triclinic C20H24Mo2N2O8 (P-1, no. 2) by r2SCAN+rVV10 → elastic stiffness constant C11 23.4 GPa, elastic stiffness constant C12 12.4 GPa, elastic stiffness constant C13 13.9 GPa, elastic stiffness constant C22 19.8 GPa, elastic stiffness constant C23 9.0 GPa, elastic stiffness constant C33 19.3 GPa
beta-trizinc diphosphate by r2SCAN → elastic stiffness constant C46 -4.2 GPa
SrFeGe2 (P21/m) by r2SCAN → elastic stiffness constant C44 54.0 GPa, elastic stiffness constant C55 21.8 GPa, elastic stiffness constant C66 31.4 GPa, elastic stiffness constant C15 -10.4 GPa, elastic stiffness constant C25 11.0 GPa, elastic stiffness constant C35 11.3 GPa
trigonal Ba6IrO (P-31m, no. 162) by r2SCAN+rVV10 → elastic stiffness constant C11 21.2 GPa, elastic stiffness constant C12 5.4 GPa, elastic stiffness constant C13 5.8 GPa, elastic stiffness constant C33 43.1 GPa, elastic stiffness constant C44 1.5 GPa, elastic stiffness constant C15 2.3 GPa
orthorhombic Mg2Cu (Fddd, no. 70) by r2SCAN → elastic stiffness constant C11 116 GPa, elastic stiffness constant C12 40.5 GPa, elastic stiffness constant C13 28.5 GPa, elastic stiffness constant C22 113 GPa, elastic stiffness constant C23 26.7 GPa, elastic stiffness constant C33 136 GPa
monoclinic Ca2Cu2HfS5 (C2/m, no. 12) by r2SCAN → elastic stiffness constant C44 27.5 GPa, elastic stiffness constant C55 26.6 GPa, elastic stiffness constant C66 43.9 GPa, elastic stiffness constant C15 -0.1 GPa, elastic stiffness constant C25 0.8 GPa, elastic stiffness constant C35 -12.6 GPa
monoclinic La6InTe5 (C2/m, no. 12) by r2SCAN+rVV10 → elastic stiffness constant C44 48.5 GPa, elastic stiffness constant C55 48.5 GPa, elastic stiffness constant C66 31.6 GPa, elastic stiffness constant C15 -23.6 GPa, elastic stiffness constant C25 23.2 GPa, elastic stiffness constant C35 0.2 GPa
anti-Th3P4-type La4Bi3 by r2SCAN+rVV10 → elastic stiffness constant C11 109 GPa, elastic stiffness constant C12 25.8 GPa, elastic stiffness constant C44 22.8 GPa